Calculated properties

NiCuTe (F-43m) by HSE06 -> conventional cell volume (Z = 4) 197.5 Å³
AgCdAl8 (P4mm) by r²SCAN -> cell volume V 166.2 Å³, number of formula units Z 1
orthorhombic europium mercury phosphide EuHg2P4 (#70) by PBE+U -> unit cell volume 1328 Å³, number of formula units Z 8, volume per atom 23.71 Å³
trigonal sodium iron chromium fluoride NaFeCrF6 (#150) by r2SCAN+U -> conventional cell volume 338.0 Å³, number of formula units Z 3
tetragonal sodium cadmium aluminum telluride NaCd2AlTe4 (#121) by AM05 -> unit cell volume 546.5 Å³, number of formula units Z 2, volume per atom 34.15 Å³
cubic CsSbF6 (#225) by PET-MAD-S 1.6 (machine-learned potential) -> cell volume 924.4 Å³, number of atoms in the cell 32
alpha-CdSO4 by SevenNet-l3i5 (machine-learned potential) -> cell volume V 157.5 Å³, number of atoms in the cell 12
orthorhombic Cd30InRuTe24Se8 (#35) by r2SCAN+rVV10 -> unit cell volume 4198 Å³, number of atoms in the cell 128
tetragonal Mn3Al5 intermetallic (#139) by r²SCAN -> unit cell volume 225.4 Å³, number of atoms in the cell 16
trigonal AlBNP (#156) by r²SCAN -> unit-cell volume 45.90 Å³, number of formula units Z 1
trigonal Ga4Al2As5Sb (#156) by PBEsol -> cell volume 284.9 Å³, number of formula units Z 1
tetragonal hafnium tungsten oxide HfWO5 (#107) by r2SCAN+rVV10 -> unit cell volume 267.4 Å³, number of formula units Z 2, volume per atom 19.10 Å³
rock salt SrO (#225) by PBEsol -> volume of the unit cell (Z = 4) 135.3 Å³
cubic strontium manganese oxide SrMn3O4 (#215) by HSE06 -> volume of the unit cell (8 atoms) 118.6 Å³
CsCl-type RhIn (Pm-3m) by PBEsol -> unit cell volume 32.55 Å³, number of atoms in the cell 2
orthorhombic scandium silicide Sc2Si3 (#43) by r²SCAN -> cell volume V 660.4 Å³, number of formula units Z 8
orthorhombic tin hafnium oxide SnHfO4 (#47) by HSE06 -> unit-cell volume 147.9 Å³, number of atoms in the cell 12
rhombohedral W4SeS7 (#160) by SevenNet-l3i5+D3(BJ) (machine-learned potential) -> conventional cell volume (hexagonal axes) 632.6 Å³, number of formula units Z 3
tetragonal BaAg2SiO4 (#121) by HSE06 -> unit cell volume (16 atoms) 236.8 Å³
BN (F-43m) by revPBE -> unit cell volume 47.86 Å³, number of atoms in the cell 8, volume per atom 5.983 Å³
rhombohedral ZnB2SiO6 (#148) by HSE06 -> volume of the conventional unit cell (hexagonal axes, 30 atoms) 247.4 Å³
orthorhombic Mo3Al intermetallic (#71) by optB88-vdW -> unit cell volume (8 atoms) 125.6 Å³, volume per atom 15.70 Å³
tetragonal manganese phosphide Mn3P (#82) by r²SCAN -> volume of the unit cell 419.5 Å³, number of formula units Z 8
rhombohedral BiSbTe3 (#160) by r2SCAN+D4 -> cell volume (hexagonal axes, Z = 3) 512.8 Å³
TiMo2 (Fmmm) by EAM (force field) -> unit-cell volume (12 atoms) 194.3 Å³
tetragonal copper titanium phosphide CuTiP2 (#129) by LDA -> volume of the conventional unit cell (8 atoms) 103.7 Å³
hexagonal Ti2AgCuAl2 intermetallic (#187) by optB88-vdW -> unit cell volume (Z = 1) 94.42 Å³, volume per atom 15.74 Å³
hexagonal Y3Cu2PdIn3 intermetallic (#189) by PBEsol -> unit cell volume 185.9 Å³, number of atoms in the cell 9, volume per atom 20.65 Å³
monoclinic In2SbSe5 (#6) by r2SCAN+rVV10 -> unit-cell volume 1758 Å³, number of atoms in the cell 64
trigonal RbK4Ba intermetallic (#164) by r²SCAN -> conventional cell volume (Z = 1) 465.1 Å³
monoclinic AlBAs2 (#12) by rVV10 -> volume of the unit cell (Z = 4) 301.9 Å³, volume per atom 18.87 Å³
SrCd2InSn (Fmm2) by PBEsol -> unit cell volume 535.8 Å³, number of formula units Z 4, volume per atom 26.79 Å³